First-principles data

Task: estimate the r2SCAN result for CuZnGa3 (space group P-1).
Answer: energy above hull 48 meV/atom, cohesive energy 2.79 eV/atom, states at Fermi level 0.22 per eV per atom, unenhanced Sommerfeld coefficient 2.55 mJ/(mol K²) and density 6.43 g/cm³

Q: What does r2SCAN give for Zr2VCo3 (space group P63/mmc)?
A: The energy above hull is 62 meV/atom, the cohesive energy is 5.24 eV/atom, the states at Fermi level is 1.07 per eV per atom, the unenhanced Sommerfeld coefficient is 15.18 mJ/(mol K²) and the density is 8.00 g/cm³.

Task: estimate the r2SCAN result for Ba3Mg9Zn2 (space group Immm).
Answer: energy above hull 92 meV/atom, cohesive energy 1.77 eV/atom, states at Fermi level 0.61 per eV per atom, unenhanced Sommerfeld coefficient 20.2 mJ/(mol K²) and density 3.01 g/cm³

Q: What does r2SCAN+rVV10 give for melt-quenched amorphous AlSiBON (31.4 at.% Al, 7.6 at.% Si, 3.4 at.% B, 38 at.% O and 19.6 at.% N) (remark: a learned potential made the glass)?
A: The vibrational entropy at 300 K is 1.47 k_B per atom and the zero-point energy is 98.7 meV/atom.